With the Boltzmann equation for a metal (on r2SCAN's electron-phonon coupling, with PBEsol's spin-orbit correction), we obtain for Zr2GeTe (P63/mmc, no. 194) (spin-orbit: if heavy) a phonon-limited resistivity at 300 K in r2SCAN, with any correction for spin-orbit coupling of 33.30 μΩ cm, a phonon-limited resistivity at 300 K along the best direction in r2SCAN, with any correction for spin-orbit coupling of 30.09 μΩ cm, a ratio of the highest to the lowest resistivity by direction in r2SCAN, with any correction for spin-orbit coupling of 1.41, a mean free path of electrons at 300 K in r2SCAN, with any correction for spin-orbit coupling of 13.0 nm, a Drude lifetime of the electrons at 300 K in r2SCAN, with any correction for spin-orbit coupling of 26.1 fs and a resistivity at 300 K of a square wire 8 nm wide in r2SCAN, with any correction for spin-orbit coupling of 66.7 μΩ cm.
With the Boltzmann equation for a metal (on r2SCAN's electron-phonon coupling, with PBEsol's spin-orbit correction), we obtain for Cu2Pd2Lu (Cmmm, no. 65) (spin-orbit: if heavy) a phonon-limited resistivity at 300 K in r2SCAN, with any correction for spin-orbit coupling of 12.06 μΩ cm, a phonon-limited resistivity at 300 K along the best direction in r2SCAN, with any correction for spin-orbit coupling of 8.78 μΩ cm, a ratio of the highest to the lowest resistivity by direction in r2SCAN, with any correction for spin-orbit coupling of 1.91, a mean free path of electrons at 300 K in r2SCAN, with any correction for spin-orbit coupling of 17.0 nm, a Drude lifetime of the electrons at 300 K in r2SCAN, with any correction for spin-orbit coupling of 22.7 fs and a resistivity at 300 K of a square wire 8 nm wide in r2SCAN, with any correction for spin-orbit coupling of 16.7 μΩ cm.